Computed values

Rb2PbZnO4 (I-4)
functional: r²SCAN shifted to the HSE06 gap
long-wavelength refractive index: 1.97
optical dielectric constant: 3.87
real refractive index (589 nm): 2.14
long-wavelength birefringence: 0.054
birefringence Δn at 589 nm: 0.044
direct-transition absorption onset at α = 1 × 10⁴ cm⁻¹: 2.30 eV

TlSrTeI (R3m)
functional: r²SCAN+rVV10 shifted to the HSE06 gap
long-wavelength refractive index: 2.37
optical dielectric constant: 5.61
real refractive index (589 nm): 2.56
long-wavelength birefringence: 0.017
birefringence Δn at 589 nm: 0.014
constringence: 9.1

MnBO3 (P-1)
functional: r²SCAN+U shifted to the HSE06 gap
long-wavelength refractive index: 2.57
optical dielectric constant: 6.63
real refractive index (589 nm): 1.97
long-wavelength birefringence: 0.322
birefringence Δn at 589 nm: 1.214
direct-transition absorption onset at α = 1 × 10⁴ cm⁻¹: 1.30 eV

AuAlS2 (C2/c)
functional: r²SCAN shifted to the HSE06 gap
long-wavelength refractive index: 2.74
optical dielectric constant: 7.52
real refractive index (589 nm): 3.05
long-wavelength birefringence: 0.364
birefringence Δn at 589 nm: 0.664
direct-transition absorption onset at α = 1 × 10⁴ cm⁻¹: 2.08 eV

C11H16N4O (P-1)
functional: r²SCAN+rVV10 shifted to the HSE06 gap
long-wavelength refractive index: 1.74
optical dielectric constant: 3.02
real refractive index (589 nm): 1.78
long-wavelength birefringence: 0.327
birefringence Δn at 589 nm: 0.373
constringence: 28

Li4MnIrO6 (C2)
functional: r²SCAN+U shifted to the HSE06 gap
long-wavelength refractive index: 2.34
optical dielectric constant: 5.47
real refractive index (589 nm): 2.46
long-wavelength birefringence: 0.285
birefringence Δn at 589 nm: 0.434
direct-transition absorption onset at α = 1 × 10⁴ cm⁻¹: 1.81 eV

Sr2BiAlO6 (I4/m)
functional: r²SCAN shifted to the HSE06 gap
long-wavelength refractive index: 2.05
optical dielectric constant: 4.19
real refractive index (589 nm): 2.15
long-wavelength birefringence: 0.009
birefringence Δn at 589 nm: 0.019
direct-transition absorption onset at α = 1 × 10⁴ cm⁻¹: 2.87 eV

Rb2Gd4Cu4S9 (C2/m)
functional: r²SCAN shifted to the HSE06 gap
long-wavelength refractive index: 2.50
optical dielectric constant: 6.24
real refractive index (589 nm): 2.72
long-wavelength birefringence: 0.116
birefringence Δn at 589 nm: 0.170
direct-transition absorption onset at α = 1 × 10⁴ cm⁻¹: 2.64 eV

La3AcO4Cl4 (Pmm2)
functional: r²SCAN shifted to the HSE06 gap
long-wavelength refractive index: 1.95
optical dielectric constant: 3.80
real refractive index (589 nm): 1.98
long-wavelength birefringence: 0.028
birefringence Δn at 589 nm: 0.029
constringence: 45

Ca5PoSe4 (I4/m)
functional: r²SCAN+rVV10 shifted to the HSE06 gap
long-wavelength refractive index: 2.32
optical dielectric constant: 5.40
real refractive index (589 nm): 2.46
long-wavelength birefringence: 0.001
birefringence Δn at 589 nm: 0.003
constringence: 13

LiYAuGa (F-43m)
functional: r²SCAN shifted to the HSE06 gap
long-wavelength refractive index: 4.56
optical dielectric constant: 20.8
real refractive index (589 nm): 4.64
direct-transition absorption onset at α = 1 × 10⁴ cm⁻¹: 1.41 eV
calculated offset of the absorption onset above the band gap: 0.99 eV
direct-transition absorption onset at α = 10 × 10⁴ cm⁻¹: 1.44 eV

RuAs3 (P-1)
functional: r²SCAN shifted to the HSE06 gap
long-wavelength refractive index: 4.07
optical dielectric constant: 16.6
real refractive index (589 nm): 4.98
long-wavelength birefringence: 0.273
birefringence Δn at 589 nm: 0.414
direct-transition absorption onset at α = 1 × 10⁴ cm⁻¹: 1.59 eV